Calculated properties

strontium orthosilicate (Sr<sub>2</sub>SiO<sub>4</sub>) in Fddd / r2SCAN / electron band mass 0.43 m_e
CaIr<sub>4</sub>In<sub>2</sub>Ge<sub>4</sub> in I-42m / r2SCAN / electron band mass 0.92 m_e
cobalt diphosphide (CoP<sub>2</sub>) in P2<sub>1</sub>/c / r2SCAN / electron band mass 1.20 m_e
Sc2InAlN4 in Cmmm / TM (remark: doubtful) / electron band mass 0.30 m_e
C4H12Si in Pnma, at 6 GPa / r²SCAN+D3(BJ) / electron band mass 0.61 m_e
ordered Zr<sub>0.75</sub>Ti<sub>0.25</sub>O<sub>2</sub> in P-43m, ε<sub>biax</sub> = -1.2% in the (001) plane / MN15-L (remark: doubtful) / electron band mass 2.74 m_e
Zn<sub>3</sub>Co<sub>2</sub>Al<sub>4</sub>O<sub>12</sub> in C2/m / r²SCAN+U / electron band mass 1.20 m_e
AgPb<sub>2</sub>IBr<sub>4</sub> in C2/m / r²SCAN+rVV10 / electron band mass 0.55 m_e